First-principles data

- Zr3Pd4P3 (#62): r²SCAN stiffness coefficient c11 260 GPa, stiffness coefficient c12 146 GPa, stiffness coefficient c13 115 GPa, stiffness coefficient c22 261 GPa, stiffness coefficient c23 146 GPa, stiffness coefficient c33 273 GPa
- C32H20Co2N2O8 (#12): r2SCAN+rVV10 stiffness coefficient c46 -3.6 GPa
- AgAuZn (#194): r²SCAN stiffness coefficient c11 172 GPa, stiffness coefficient c12 123 GPa, stiffness coefficient c13 79.1 GPa, stiffness coefficient c33 170 GPa, stiffness coefficient c44 20.9 GPa
- K2C2O4·H2O (#15): r²SCAN stiffness coefficient c44 12.8 GPa, stiffness coefficient c55 14.7 GPa, stiffness coefficient c66 16.6 GPa, stiffness coefficient c15 -3.9 GPa, stiffness coefficient c25 -8.4 GPa, stiffness coefficient c35 -5.1 GPa
- C22H14N4O4 (#2): r2SCAN+rVV10 stiffness coefficient c44 8.9 GPa, stiffness coefficient c55 5.5 GPa, stiffness coefficient c66 24.7 GPa, stiffness coefficient c14 1.1 GPa, stiffness coefficient c15 -0.6 GPa, stiffness coefficient c16 -14.0 GPa
- Mn2TaSi (#225): r²SCAN stiffness coefficient c11 401 GPa, stiffness coefficient c12 187 GPa, stiffness coefficient c44 146 GPa
- Ta2NbC2 (#15): r²SCAN stiffness coefficient c44 141 GPa, stiffness coefficient c55 187 GPa, stiffness coefficient c66 120 GPa, stiffness coefficient c15 -25.6 GPa, stiffness coefficient c25 -10.1 GPa, stiffness coefficient c35 18.0 GPa
- C8H8AgN3O3 (#2): r2SCAN+rVV10 stiffness coefficient c45 1.1 GPa, stiffness coefficient c46 -1.0 GPa, stiffness coefficient c56 -0.7 GPa
- Cr5Al8 (R3m): r²SCAN stiffness coefficient c11 176 GPa, stiffness coefficient c12 44.2 GPa, stiffness coefficient c13 53.3 GPa, stiffness coefficient c33 174 GPa, stiffness coefficient c44 62.4 GPa, stiffness coefficient c14 1.7 GPa
- Sr6Co4O13 (#12): r2SCAN+U stiffness coefficient c11 231 GPa, stiffness coefficient c12 76.7 GPa, stiffness coefficient c13 74.2 GPa, stiffness coefficient c22 214 GPa, stiffness coefficient c23 54.3 GPa, stiffness coefficient c33 220 GPa
- K3BiO3 (#217): r²SCAN stiffness coefficient c11 54.9 GPa, stiffness coefficient c12 16.6 GPa, stiffness coefficient c44 14.0 GPa
- Rb2P2S6 (#71): r2SCAN+rVV10 stiffness coefficient c11 45.8 GPa, stiffness coefficient c12 4.2 GPa, stiffness coefficient c13 4.8 GPa, stiffness coefficient c22 19.1 GPa, stiffness coefficient c23 10.8 GPa, stiffness coefficient c33 31.8 GPa
- C8H8Br2CoN2S2 (#15): r2SCAN+rVV10 stiffness coefficient c44 7.9 GPa, stiffness coefficient c55 28.1 GPa, stiffness coefficient c66 6.5 GPa, stiffness coefficient c15 30.3 GPa, stiffness coefficient c25 5.0 GPa, stiffness coefficient c35 20.3 GPa
- Ni2V3W(PO4)6 (#1): r2SCAN+U stiffness coefficient c45 -8.1 GPa, stiffness coefficient c46 4.5 GPa, stiffness coefficient c56 5.6 GPa
- C6H6AgLiN4 (#14): r2SCAN+rVV10 stiffness coefficient c46 2.1 GPa
- ScTaN2 (#194): r²SCAN stiffness coefficient c11 586 GPa, stiffness coefficient c12 160 GPa, stiffness coefficient c13 139 GPa, stiffness coefficient c33 586 GPa, stiffness coefficient c44 203 GPa
- BaCa2MgSi2O8 (#164): r²SCAN stiffness coefficient c11 191 GPa, stiffness coefficient c12 77.7 GPa, stiffness coefficient c13 59.1 GPa, stiffness coefficient c33 276 GPa, stiffness coefficient c44 61.2 GPa, stiffness coefficient c14 -9.2 GPa
- C15H12BrFN2O4 (#1): r2SCAN+rVV10 stiffness coefficient c44 3.5 GPa, stiffness coefficient c55 6.7 GPa, stiffness coefficient c66 5.2 GPa, stiffness coefficient c14 -0.8 GPa, stiffness coefficient c15 -2.0 GPa, stiffness coefficient c16 0.0 GPa
- NbWMo (#107): r²SCAN stiffness coefficient c11 452 GPa, stiffness coefficient c12 156 GPa, stiffness coefficient c13 159 GPa, stiffness coefficient c33 432 GPa, stiffness coefficient c44 97.8 GPa, stiffness coefficient c66 94.2 GPa
- Sr3AlP3 (#64): r2SCAN+rVV10 stiffness coefficient c11 98.0 GPa, stiffness coefficient c12 33.5 GPa, stiffness coefficient c13 24.9 GPa, stiffness coefficient c22 84.9 GPa, stiffness coefficient c23 37.7 GPa, stiffness coefficient c33 105 GPa
- La2O2(O2) (#38): r²SCAN stiffness coefficient c44 35.5 GPa, stiffness coefficient c55 49.7 GPa, stiffness coefficient c66 52.4 GPa
- Sc6SiTe3Se2 (#12): r²SCAN stiffness coefficient c11 130 GPa, stiffness coefficient c12 38.1 GPa, stiffness coefficient c13 49.1 GPa, stiffness coefficient c22 130 GPa, stiffness coefficient c23 49.9 GPa, stiffness coefficient c33 126 GPa
- YPt3As (I4mm): r²SCAN stiffness coefficient c11 207 GPa, stiffness coefficient c12 150 GPa, stiffness coefficient c13 132 GPa, stiffness coefficient c33 281 GPa, stiffness coefficient c44 49.8 GPa, stiffness coefficient c66 74.8 GPa
- SrNi2Al (#166): r²SCAN stiffness coefficient c11 155 GPa, stiffness coefficient c12 72.7 GPa, stiffness coefficient c13 23.5 GPa, stiffness coefficient c33 110 GPa, stiffness coefficient c44 17.0 GPa, stiffness coefficient c14 0.5 GPa